Calculated properties

- SbSc4Te4 (space group No. 12), ε_[001] = -1%, uniaxial: r²SCAN longest distance from Te to its first shell of neighbours 2.969 Å, mean transverse strain 0.254 %
- Pb3Hg2S2Te3 (space group Cm), +1.6% uniaxial strain along [010], other dimensions held: GGA-PBEsol (remark: doubtful) longest distance from Te to its first shell of neighbours 3.190 Å